Q: What does PBEsol+DMFT give for Zr3NiLiCuAl3 in P-62c (at 6 GPa)?
A: The electronic specific heat coefficient is 11.646 mJ/(mol K²).

Task: estimate the PBEsol+DMFT result for trigonal Ga₂AlCo₃ in P3̄m1.
Answer: electronic specific heat coefficient 9.228 mJ/(mol K²)

Q: What does PBEsol+DMFT give for cubic PdNiGa₂V₁₂ in Fm3̄?
A: The electronic specific heat coefficient is 119.30 mJ/(mol K²).

Q: What does PBEsol+DMFT give for tetragonal Ni₄Pt₄PdCo₄ in I4/m?
A: The electronic specific heat coefficient is 229.1 mJ/(mol K²).